Calculations on ordered Ba$_{0.75}$Sr$_{0.25}$Mg [P4/mmm] with PBEsol yield a cell volume V (8 atoms) of 305.2 Å³.
Calculations on NbFePt$_{2}$ [P4/mmm] with PBEsol yield a cell volume V of 57.11 Å³ and a number of atoms in the cell of 4.
With PBEsol, we obtain for YMoSi [P4/nmm] a cell volume V of 113.1 Å³, a number of atoms in the cell of 6 and a volume per atom of 18.86 Å³.
Calculations on titanium aluminum carbide 312 [P6$_{3}$/mmc] with PBE yield a cell volume V (Z = 2) of 152.9 Å³.